First-principles data

4H-SiC covered by amorphous Si0.9Zr0.1O1.22N0.52 was studied in r2SCAN with hybrid band edges (remark: a learned potential made the glass), where its hole barrier equals 1.278 eV.
Within DFT-r2SCAN, the (11-20) surface of LiCrSe2 (space group R-3m) (7.3 Å film) is found to have a largest spin moment on one atom of 3.106 μB.